| formula | space group | theory | result |
|---|---|---|---|
| tetragonal Cs2CrH5 | P4/mmm | r2SCAN shifted to the HSE06 gap | RI (long-wavelength limit) 1.71; high-frequency dielectric constant 2.94; real refractive index (589 nm) 1.76; Δn (long-wavelength limit) 0.021; refractive-index anisotropy at 589 nm 0.025; V_d 21 |
| orthorhombic Y5ScAu6 | Immm | r²SCAN | shear modulus G 30.1 GPa; Young's modulus 81.8 GPa; Poisson's ratio ν 0.36; volumetric mass density 10.3 g/cm^3; hydrostatic bulk modulus 96.3 GPa; elastic anisotropy (universal index) 0.00 |